r²SCAN+U gives Li2TlCrF8 (Cmmm) an E_hull of 31 meV per atom, a D_calc of 4.99 g/cm3 and a ΔE_f with SOC of -2.732 eV atom⁻¹.
r²SCAN+U gives BaCoP2O7 (P-1) an E_hull of 0.0 meV per atom and a D_calc of 4.26 g/cm3.
r²SCAN+rVV10 predicts that SnGe2Cl6 (C2/c) has an E_hull of 40 meV per atom, a cohesion energy of 3.17 eV atom⁻¹, a D_calc of 3.21 g/cm3 and a ΔE_f with SOC of -1.004 eV atom⁻¹.
r²SCAN+U predicts that CeYCl5 (P2_1/m) has an E_hull of 2 meV per atom and a D_calc of 3.66 g/cm3.